Simulation summary

* EuB2O4 (Pbcn): r²SCAN enthalpy of formation -2.87 eV per atom
* hexagonal MoAs (P-6m2): OFR2 (remark: doubtful: it includes the strain energy of another functional's geometry) enthalpy of formation -0.27 eV per atom
* ScCl3 (R-3): r2SCAN+rVV10 enthalpy of formation -2.51 eV per atom; vs expt.: formation enthalpy -925.1 kJ/mol, or -2.397 eV/atom (298 K)
* monoclinic VTl2RbF6 (P2_1/c): r2SCAN+U enthalpy of formation -2.70 eV per atom
* MnSc2HfSe6 (R3): r2SCAN+rVV10 enthalpy of formation -1.57 eV per atom
* orthorhombic NiSc (Cmcm): r²SCAN enthalpy of formation -0.44 eV per atom; vs expt.: NiSc (phase not stated): formation enthalpy -89.3 kJ/mol (298 K, high temperature calorimetry)
* trigonal Ir2TeSeF2 (P3m1), 1/1 superlattice: rev-vdW-DF2 enthalpy of formation -0.65 eV per atom
* HfMn2Si2 (I4/mmm): r²SCAN enthalpy of formation -0.56 eV per atom
* rhombohedral Rh3La4 (R-3m): r²SCAN enthalpy of formation -0.65 eV per atom
* MoSi2-type Al2Fe: r²SCAN enthalpy of formation -0.26 eV per atom; vs expt.: Al2Fe (P-1): formation enthalpy -81.46 kJ/mol, or -0.2814 eV/atom (298 K)
* trigonal WTa5CN5 (P3m1): LDA (remark: doubtful: it includes the strain energy of another functional's geometry) enthalpy of formation -1.20 eV per atom
* rhombohedral Hg4Zr2Hf3C4 (R-3m): r²SCAN enthalpy of formation -0.72 eV per atom
* tetragonal TaFePb2O6 (P4/mmm): GGA-PBEsol (remark: not the ground state) enthalpy of formation -1.84 eV per atom
* orthorhombic VTi3LaN5 (Pmmn): GGA-PBEsol enthalpy of formation -1.64 eV per atom
* Ge2PbSe2Te2 (C2/m): rev-vdW-DF2 enthalpy of formation -0.04 eV per atom
* C10H9N3O3 (P-1): r2SCAN+rVV10 enthalpy of formation -0.22 eV per atom
* hexagonal Pb2BaF6 (P-62m): r2SCAN+rVV10 enthalpy of formation -3.12 eV per atom
* monoclinic LiCsH4N2 (Pm): RPA@r2SCAN (remark: doubtful: it includes the strain energy of another functional's geometry) enthalpy of formation -0.34 eV per atom
* monoclinic CdAg2GeSe3Te (Cm): PET-OMat-S (machine-learned potential) enthalpy of formation -0.27 eV per atom
* Hf5MnSb3 (P63/mcm): r²SCAN enthalpy of formation -0.42 eV per atom
* LaCoSi (P4/nmm): r²SCAN enthalpy of formation -0.65 eV per atom
* hexagonal In2Pt3Sr (P6/mmm): GGA-PBEsol enthalpy of formation -0.65 eV per atom
* Ni7SiAs2P2 (I4/mmm): r²SCAN enthalpy of formation -0.38 eV per atom
* monoclinic Cu3AsS (P2_1/m): r²SCAN enthalpy of formation -0.09 eV per atom
* orthorhombic CoYC (Cmcm): r²SCAN enthalpy of formation -0.18 eV per atom
* monoclinic GaAgMgSe3 (Cm): r2SCAN+SOC (remark: doubtful: it includes the strain energy of another functional's geometry) enthalpy of formation -0.82 eV per atom
* hexagonal Ir3Ru3V2 (P-6m2): r²SCAN enthalpy of formation -0.36 eV per atom
* monoclinic BaBiO4B (C2/m): r²SCAN enthalpy of formation -2.38 eV per atom
* FeMo5Ge2 (P-4m2): GGA-PBEsol enthalpy of formation -0.10 eV per atom
* tetragonal FeRu2Nb (P4/mmm): HSE (remark: doubtful: it includes the strain energy of another functional's geometry) enthalpy of formation -0.38 eV per atom
* monoclinic La5Si2BO13 (Pm): r²SCAN enthalpy of formation -3.54 eV per atom
* rhombohedral SnIn2CoO6 (R3): r2SCAN+U enthalpy of formation -1.78 eV per atom